CdBa [#221] by DFT-PBE → cell volume V 79.94 Å³, number of atoms in the cell 2, volume per atom 39.97 Å³
vanadium(II) chloride (VCl₂) [#227] by r2SCAN+U+rVV10 → unit-cell volume 1040 Å³, number of formula units Z 16
WK₂F₄Cl₂ [#123] by DFT-PBE → unit cell volume 197.9 Å³, number of atoms in the cell 9
VMgAsO₆ [#8] by DFT-r2SCAN → cell volume 219.6 Å³, number of atoms in the cell 18
Ti₂NaRb₃Cl₉ [#8] by r2SCAN+U+rVV10 → unit cell volume (30 atoms) 785.7 Å³
Fe₂Na₂OS₂ [#139] by DFT-HSE06 → volume of the conventional unit cell 231.0 Å³, number of formula units Z 2
PbO [C2/c] by r2SCAN+rVV10 → cell volume V (96 atoms) 1831 Å³
HgCd₂SeTe₂ [#8] by DFT-r2SCAN → cell volume V 397.4 Å³, number of formula units Z 2
AlGaN₂ [#156] by r2SCAN+D4 → conventional cell volume 43.23 Å³, number of atoms in the cell 4
Rb₂CsSbF₆ [#146] by PBEsol+D3 → unit-cell volume (hexagonal axes, 30 atoms) 613.1 Å³
cubic palladium diselenide by PW91 → volume of the conventional unit cell (12 atoms) 249.8 Å³
WSiO4 [I-4m2] by PET-OMat-S (machine-learned potential) → unit cell volume 211.4 Å³, number of formula units Z 2
WVNaO₆ [#1] by DFT-r2SCAN → unit cell volume 108.4 Å³, number of formula units Z 1
Al₂Sc₂Y₃N₇ [#160] by DFT-PBE → cell volume (hexagonal axes) 504.6 Å³, number of atoms in the cell 42
Al₅Ta [#38] by SOGGA11 → unit cell volume 202.4 Å³, number of formula units Z 2
AlCu₂Ru [#225] by DFT-PBE → unit cell volume 209.5 Å³, number of atoms in the cell 16